First-principles data

K$_{2}$Ca$_{2}$BiAs [P4mm, tetragonal] by GGA-PBEsol => cell volume V (Z = 1) 216.1 Å³
ZrTaNb [Cm] by r²SCAN => unit cell volume 117.0 Å³, number of atoms in the cell 6
CaYPd$_{4}$In$_{2}$ [P$\bar{6}$m2, hexagonal] by MACE-MPA-0 (machine-learned potential) => volume of the unit cell 169.9 Å³, number of atoms in the cell 8, volume per atom 21.23 Å³
TaNbO$_{2}$N$_{2}$ [C2/m, monoclinic] by r²SCAN => unit cell volume 324.0 Å³, number of formula units Z 4, volume per atom 13.50 Å³
SrY$_{2}$F$_{8}$ [C2, monoclinic] by HSE => volume of the conventional unit cell 287.4 Å³, number of formula units Z 2
Ba2CPNBr2 [Cm] by LDA => unit cell volume (14 atoms) 396.6 Å³
tetragonal Pt$_{2}$Si by GGA-PBE => unit cell volume 94.80 Å³, number of atoms in the cell 6
ZrTiGe2N5 [C2/m] by r²SCAN => unit-cell volume 1255 Å³, number of formula units Z 12, volume per atom 11.62 Å³
A15 Ta$_{3}$Sb by OFR2 => unit cell volume 144.6 Å³, number of formula units Z 2
NbMnRuSn [F$\bar{4}$3m, cubic] by r²SCAN => unit cell volume 258.9 Å³, number of atoms in the cell 16, volume per atom 16.18 Å³
cubic antiperovskite Sr3GeO [Pm-3m] by r2SCAN+rVV10 => cell volume V (Z = 1) 126.7 Å³
Li$_{2}$IrGa [F$\bar{4}$3m, cubic] by optB88-vdW => volume of the unit cell (Z = 4) 217.8 Å³, volume per atom 13.61 Å³
antiperovskite La$_{3}$AlC by PET-OMat-S (machine-learned potential) => unit cell volume (Z = 1) 140.5 Å³
CuO [F-43m] by MS-B86bl => unit-cell volume (Z = 4) 91.80 Å³
TiMo$_{2}$Se$_{6}$ [P3m1, trigonal] by GFN1-xTB (tight binding) (remark: doubtful: it relaxed to a cell whose proportions differ from the given one's by over 8%) => unit-cell volume 178.8 Å³, number of formula units Z 1
Al2O3 [R-3] by MACE-MPA-0 (machine-learned potential) => cell volume (hexagonal axes) 275.7 Å³, number of atoms in the cell 30, volume per atom 9.191 Å³
HfTiCl$_{8}$ [P2, monoclinic] by PET-MAD-S 1.6+D3(BJ) (machine-learned potential) => unit cell volume 259.7 Å³, number of formula units Z 1
Zn$_{7}$Se$_{2}$Te$_{5}$ [R3m, rhombohedral] by PET-MAD-S 1.6 (machine-learned potential) => conventional cell volume (hexagonal axes, Z = 3) 1128 Å³
CCl$_{3}$F$_{3}$Sn [C2/m, monoclinic] by r2SCAN+D3(BJ) => conventional cell volume (32 atoms) 753.8 Å³, volume per atom 23.56 Å³
Sr$_{23}$Zr$_{4}$GeO$_{32}$ [Cm, monoclinic] by PBE0 => volume of the unit cell (Z = 2) 2083 Å³
CuPt [P4/mmm, tetragonal] by GGA-PBEsol => conventional cell volume 26.52 Å³, number of formula units Z 1, volume per atom 13.26 Å³
LN-type ZnTiO$_{3}$ by PET-OMat-S (machine-learned potential) => unit cell volume (hexagonal axes) 319.5 Å³, number of atoms in the cell 30
WMo$_{7}$ [Fm$\bar{3}$m, cubic] by r²SCAN => conventional cell volume 508.5 Å³, number of formula units Z 4
Sr$_{2}$FeCuO$_{4}$ [C2/m, monoclinic] by GGA-PBEsol => cell volume (Z = 4) 473.0 Å³, volume per atom 14.78 Å³
Zn$_{4}$SSe$_{3}$ [P$\bar{4}$3m, cubic] by PET-MAD-S 1.6+D3(BJ) (machine-learned potential) => cell volume 172.4 Å³, number of formula units Z 1, volume per atom 21.55 Å³
ScNiAlN [P4/nmm] by r²SCAN => unit-cell volume (Z = 2) 102.5 Å³
La$_{5}$Ta$_{2}$O$_{12}$ [C2/m, monoclinic] by SevenNet-l3i5 (machine-learned potential) => cell volume 600.4 Å³, number of atoms in the cell 38
Hf6NiRu5 [Immm] by r²SCAN => volume of the conventional unit cell (Z = 2) 402.0 Å³
NiAs-type PtSn [P63/mmc] by CHGNet 0.3.0 (machine-learned potential) (remark: doubtful: it relaxed to a cell whose proportions differ from the given one's by over 8%) => unit-cell volume 82.69 Å³, number of formula units Z 2, volume per atom 20.67 Å³
BaGaAl [P4/nmm, tetragonal] by r²SCAN => unit cell volume 167.4 Å³, number of atoms in the cell 6
GaAl$_{3}$P$_{4}$ [P3m1, trigonal] by GGA-PBEsol => volume of the unit cell 163.1 Å³, number of formula units Z 1
Co$_{7}$Ga$_{3}$ [C2/m, monoclinic] by r²SCAN => cell volume 231.0 Å³, number of formula units Z 2